Computed values

Task: estimate the DFT (r2SCAN) result for Ba2Ni2Ag (Immm).
Answer: resistivity–mean free path product along the worst axis 62.8 ×10⁻¹⁶ Ω m²

Task: estimate the EAM (force field) result for L12 Au3Cu (+1% biaxial strain in the (110) plane).
Answer: frequency of the lowest Γ-point optical mode (negative values denote imaginary frequencies) 76.16 cm^-1

Q: What does DFT-PBEsol give for Ba6Bi3O (Cmc21) (wavelength: 633, thickness: 10)?
A: The minimum plasma energy over polarizations is 0.84 eV, the principal plasma energy ratio ħω_p,mid/ħω_p,max is 0.62, the reflectance at 633 nm is 38 %, the Q_LSP (−ε′/ε″) at 633 nm is 0.00, the CIE L* is 68 and the colour coordinate a* is 0.00.

Q: What does DFT (r2SCAN) give for Ir3Te2Se6 (R-3) (remark: metallic, and in good metals electrons carry most of the heat)?
A: The bulk/shear modulus ratio is 1.50, the longitudinal wave speed cL is 4.21 km/s, the transverse wave speed cT is 2.50 km/s, the average sound speed v_avg is 2.77 km/s, the Debye temperature TD is 296 K and the minimum lattice thermal conductivity is 0.66 W/m·K.

Q: What does DFT (r2SCAN) give for monoclinic Sc6Si2SeS3 (C2/m, No. 12)?
A: The elastic constant C11 is 196 GPa, the elastic constant C12 is 38.0 GPa, the elastic constant C13 is 36.3 GPa, the elastic constant C22 is 160 GPa, the elastic constant C23 is 69.3 GPa and the elastic constant C33 is 165 GPa.

Q: What does r2SCAN+U give for monoclinic SrMoSiO5 (C2/c, No. 15)?
A: The gravimetric heat capacity at constant volume (298 K) is 0.492 J g⁻¹ K⁻¹.

Task: estimate the PET-OMat-S (machine-learned potential) result for the tetragonal intermetallic MnNi2Cu (100) surface (I4/mmm, No. 139) (5.4 Å film).
Answer: surface energy per unit area 2.10 J m-2

Q: What does hybrid DFT (HSE06) give for Al on B's site next to Al on B's site in h-BN (P63/mmc)?
A: The total magnetization for charge state q = +1 is 1 μ_B.